{"compound": "tetragonal CaZn2MnF8", "space_group": "I-4, no. 82", "method": "r2SCAN+U", "saturation magnetization [T]": 0.40}
{"compound": "monoclinic Na2ZnFe(PO4)2", "space_group": "P2_1/c, no. 14", "method": "r2SCAN+U", "mean Bader charge on sodium atoms [e]": 0.89, "mean Bader charge on zinc atoms [e]": 1.45, "mean Bader charge on iron atoms [e]": 1.53, "mean Bader charge on phosphorus atoms [e]": 3.86, "mean Bader charge on oxygen atoms [e]": -1.56}
{"compound": "tetragonal Sc5IrPd4", "space_group": "P4/mmm, no. 123", "method": "DFT (r2SCAN)", "ρλ product along the least favorable axis [×10⁻¹⁶ Ω m²]": 14.0}
{"compound": "orthorhombic UNiGe", "space_group": "Pnma, no. 62", "method": "DFT (r2SCAN)", "calculated energy band gap [eV]": 0.00}
{"compound": "Sc3NiRu2In3", "space_group": "P-62m", "method": "DFT (r2SCAN)", "Vzz at the In nucleus [×10²¹ V/m²]": 7.31, "(Vxx − Vyy)/Vzz at the In site": 0.16, "magnitude of the In quadrupole coupling constant [MHz]": 136, "maximum indium nuclear quadrupole resonance (NQR) frequency [MHz]": 22.7}
{"compound": "cubic CaYAuZn", "space_group": "F-43m, no. 216", "method": "DFT (r2SCAN)", "total DOS at the Fermi energy calculated with SOC [per eV per atom]": 0.57}
{"compound": "K (110) in contact with baddeleyite-structured ZrO2 (111)", "method": "r2SCAN+rVV10 with HSE06 band edges", "n-type barrier height [eV]": 0.30}
{"compound": "downeyite (SeO2)", "system": "shear strain of +2.25% between the [110] and [001] directions", "method": "HSE06+D3(BJ)", "calculated energy band gap [eV]": 5.19}
{"compound": "orthorhombic YZnAl", "space_group": "Pnma, no. 62", "method": "DFT (r2SCAN)", "saturation magnetization [T]": 0.057, "degree of spin polarisation at the Fermi energy [%]": 21}
{"compound": "ZnAs", "space_group": "Pbca", "system": "-0.8% uniaxial strain along [010]", "method": "DFT (PBEsol)", "E_strained − E_unstrained [meV/atom]": 0.438, "axial stress under uniaxial loading (tensile positive) [GPa]": -0.919}
{"compound": "CuZn (110) in contact with Al-terminated Ti2AlC (0001)", "method": "r2SCAN+rVV10", "interfacial work of separation [J/m2]": 2.66, "work of adhesion (capped at twice the metal surface energy) [J/m2]": 2.66, "wetting angle [deg]": 49.7, "film–substrate separation [Å]": 2.04}
{"compound": "orthorhombic MgPd5", "space_group": "Cmmm, no. 65", "system": "at a pressure of 1.5 GPa", "method": "MS2", "N(E) within ~0.2 eV of EF [states/eV per atom]": 0.954}
{"compound": "tetragonal ordered Zr4.5Ti0.5In", "space_group": "P4/mmm, no. 123", "method": "DFT (r2SCAN)", "bare plasma frequency ωpl [eV]": 2.68, "root mean square (RMS) electron velocity on the Fermi surface [×10⁵ m/s]": 2.62, "resistivity–mean free path product (ρλ) [×10⁻¹⁶ Ω m²]": 19.0, "minimum plasma frequency [eV]": 2.37, "maximum plasma energy ħω_p [eV]": 2.82, "product of bulk resistivity and mean free path (ρ0λ) along the optimal axis [×10⁻¹⁶ Ω m²]": 16.8}
{"compound": "tetragonal BaWO4", "system": "shear strain of +4.5% between the [001] and [110] directions", "method": "r2SCANh", "calculated energy band gap [eV]": 6.09}
{"compound": "tetragonal Ga4SnSb2Te", "space_group": "I-42m, no. 121", "method": "r2SCAN+rVV10 and r2SCAN", "remark": "signs depend on the cell's orientation", "piezoelectric modulus d14 [pC/N]": 7.7, "piezoelectric modulus d36 [pC/N]": 7.3}
{"compound": "triclinic Ag4Au2Ga", "space_group": "P-1, no. 2", "method": "DFT (r2SCAN)", "gallium 4p occupation number per atom": 2.5, "normalized first moment of the occupied Ga 4p projected density of states about EF [eV]": -3.64}
{"compound": "monoclinic Ca5Ge2N6", "space_group": "C2/m, no. 12", "method": "r2SCAN shifted to the HSE06 gap", "refractive index at 589 nm at 34° to the c axis": 2.24, "index of refraction at 589 nm along a principal axis tilted 41° from a": 2.32, "refractive index nb at 589 nm": 2.33}
{"compound": "monoclinic SrCeI4", "space_group": "C2/c, no. 15", "system": "(11-1) surface plane, top layer a half-occupied layer of I, then I", "method": "DFT (r2SCAN)", "change in distance of the outermost I atoms from the slab midplane on relaxation [Å]": -0.02}
{"compound": "tetragonal ordered CdS0.8Se0.2", "space_group": "I-4, no. 82", "system": "(100) surface plane, 4.6 Å thin film", "method": "DFT (PBEsol)", "calculated energy band gap [eV]": 1.41}
{"compound": "orthorhombic EuGe", "space_group": "Cmcm, no. 63", "method": "DFT (r2SCAN)", "elastic stiffness constant C44 [GPa]": 24.6, "elastic stiffness constant C55 [GPa]": 56.5, "elastic stiffness constant C66 [GPa]": 27.2}
{"compound": "NbRh6Sn", "space_group": "P4/mmm", "method": "DFT (r2SCAN)", "remark": "metallic, and in good metals electrons carry most of the heat", "Pugh's ratio B/G": 1.99, "vl [km s⁻¹]": 5.91, "S-wave velocity VS [km s⁻¹]": 3.25, "vm [km s⁻¹]": 3.62, "Debye temperature (ΘD) [K]": 439, "minimum lattice thermal conductivity [W/m-K]": 1.1}
{"compound": "tetragonal YFe4B4", "space_group": "P4_2/n, no. 86", "method": "DFT (r2SCAN)", "net magnetization [μB/atom]": 0.00}
{"compound": "rhombohedral SrBi2O3(TeO3)", "space_group": "R3, no. 146", "method": "r2SCAN shifted to the HSE06 gap + spin-orbit coupling", "direct absorption edge (α = 1 μm⁻¹) [eV]": 3.30, "calculated absorption threshold measured from the band-gap energy [eV]": 0.18, "direct absorption edge (α = 10 μm⁻¹) [eV]": 3.30, "direct contribution to the absorption coefficient at 589 nm [per μm]": 0.00, "ideal solar cell efficiency for a 0.5 μm thick absorber with direct absorption only [%]": 2.1}
{"compound": "tetragonal BaCu2P2", "space_group": "P4/nmm, no. 129", "method": "hybrid DFT (HSE06)", "lowest ω_opt(Γ) (< 0 if imaginary) [cm-1]": 83.18}
{"compound": "rhombohedral Cs2Na2HgAs2", "space_group": "R-3m, no. 166", "method": "DFT (PBEsol)", "lowest ω_opt(Γ) (< 0 if imaginary) [cm-1]": 30.21}
{"compound": "rhombohedral Bi6GeTe10", "space_group": "R-3m, no. 166", "method": "r2SCAN+rVV10", "bismuth 6s occupation number per atom": 2.0, "centroid of the occupied Bi 6s PDOS (E_VBM = 0) [eV]": -10.90, "bismuth 6p occupation number per atom": 2.6, "germanium 4s occupation number per atom": 1.9, "centroid of the occupied Ge 4s PDOS (E_VBM = 0) [eV]": -7.17, "germanium 4p occupation number per atom": 2.1}
{"compound": "trigonal ZrSn2O6", "space_group": "P-31m, no. 162", "method": "WC", "calculated direct band gap [eV]": 3.159}
{"compound": "monoclinic Ba4Ge2O", "space_group": "P2_1/m, no. 11", "system": "lead atom occupying a germanium lattice site (PbGe) (site 1 of 2), 1 out of 8", "method": "MS-B86bl", "remark": "doubtful: it includes the strain energy of another functional's geometry", "energy of substitution [eV]": -0.20}
{"compound": "trigonal Li3LaAs2", "space_group": "P-3m1, no. 164", "method": "r2SCAN+rVV10", "net magnetization [μB/atom]": 0.00}
{"compound": "monoclinic CaHClF2", "space_group": "P2_1/m, no. 11", "method": "DFT (r2SCAN)", "effective mass of electrons along the crystallographic b axis [m_e]": 0.90, "electron effective mass at 7° from the a axis [m_e]": 0.95, "me* (7° from c*) [m_e]": 1.3}
{"compound": "melt-quenched amorphous C:H (41 at.% H, 1.718 g/cm3)", "method": "r2SCAN+rVV10", "remark": "a learned potential made the glass", "constant-volume specific heat (harmonic approximation, 100 K) [J g⁻¹ K⁻¹]": 0.254, "constant-volume specific heat (harmonic approximation, 150 K) [J g⁻¹ K⁻¹]": 0.441, "constant-volume specific heat (harmonic approximation, 200 K) [J g⁻¹ K⁻¹]": 0.632, "constant-volume specific heat (harmonic approximation, 250 K) [J g⁻¹ K⁻¹]": 0.826, "constant-volume specific heat (harmonic approximation, 300 K) [J g⁻¹ K⁻¹]": 1.02, "constant-volume specific heat (harmonic approximation, 400 K) [J g⁻¹ K⁻¹]": 1.39}
{"compound": "trigonal KCaScCl6", "space_group": "P-31c, no. 163", "method": "r2SCAN+rVV10", "band-gap shift per unit pressure [meV/GPa]": -22.8, "calculated bandgap volume deformation potential αV [eV]": 0.37, "calculated logarithmic volume derivative of the minimum direct bandgap [eV]": -0.17, "B [GPa]": 16.4}